First-principles data

Task: estimate the r2SCAN+rVV10 result for Ru(0001) in contact with TiSi₂(111) (C54 structure).
Answer: interlayer distance at the interface 1.62 angstrom

Task: estimate the hybrid DFT (HSE06) result for rhombohedral Cr1 Fe5 O24 P6 [R3].
Answer: size of the largest magnetic moment inside any iron atomic sphere 4.16 μ_B and size of the largest magnetic moment inside any chromium atomic sphere 2.39 μ_B

Q: What does DFT (r2SCAN) give for RhV3O9 [C2/c]?
A: The zz component of the Rh electric-field-gradient tensor in its principal axis system is -2.16 ×10²¹ V/m² and the η of the EFG at Rh is 0.63.

Task: estimate the r2SCAN+rVV10 with HSE06 band edges result for a missing Sn atom (VSn) in 2H-tin disulfide (remark: further charges may be stable).
Answer: zero-phonon line for electron capture in charge state +2 1.32 eV, relaxation energy for electron capture in charge state +2 0.63 eV, ⟨ħω⟩ (e⁻ capture, initial q = +2) 15 meV, lower bound on the Huang–Rhys factor S for electron capture in charge state +2 42.5, classical electron capture barrier ΔE_b (initial charge +2) 0.19 eV and emission peak energy for radiative electron capture in charge state +2 0.69 eV

Task: estimate the DFT (r2SCAN) result for hexagonal Ag2 Al3 Y1 [P6/mmm].
Answer: mean Bader atomic volume of yttrium 16.9 Å³, mean Bader atomic volume of silver 24.4 Å³ and mean Bader atomic volume of aluminum 15.3 Å³

Task: estimate the DFT (r2SCAN) result for orthorhombic Mg1 Ru5 Y6 [Immm].
Answer: 400–700 nm absorption cross section per volume of a sphere in water in the small-particle limit 19 μm²/μm³ and 700–1350 nm absorption cross section per volume of a sphere in water in the small-particle limit 6.2 μm²/μm³

Q: What does r2SCAN+SOC give for free holes in cubic N12 P6 Se1 Zn4 [I4̄3m]?
A: The absolute Seebeck coefficient S(T = 300 K) at doping level N = 1e+18 cm⁻³ is 762 μV K⁻¹, the absolute Seebeck coefficient S(T = 300 K) at doping level N = 1e+19 cm⁻³ is 564 μV K⁻¹, the absolute Seebeck coefficient S(T = 300 K) at doping level N = 1e+20 cm⁻³ is 366 μV K⁻¹ and the absolute Seebeck coefficient S(T = 300 K) at doping level N = 1e+21 cm⁻³ is 172 μV K⁻¹.

Q: What does DFT (r2SCAN) give for tetragonal Ag9 Al1 Zn2 [P4/mmm]?
A: The Re ε_r at 633 nm wavelength is -14 and the imaginary permittivity ε″ at 633 nm is 6.7.